Calculated properties

hexagonal ScBe5 in P6/mmm; r²SCAN; 50 K vibrational entropy: 1.2 J/(mol K); 100 K vibrational entropy: 8.4 J/(mol K); 200 K vibrational entropy: 38.4 J/(mol K); 298 K vibrational entropy: 73.2 J/(mol K); 600 K vibrational entropy: 157.8 J/(mol K); 1000 K vibrational entropy: 229.2 J/(mol K)
Sc6Pd2In in Immm; r²SCAN; E_hull: 38 meV atom⁻¹; cohesive energy per atom: 4.42 eV/atom; Fermi-level density of states: 0.77 per eV per atom; unrenormalised electronic heat capacity coefficient: 16.20 mJ/(mol K²); ρ: 5.05 g/cm3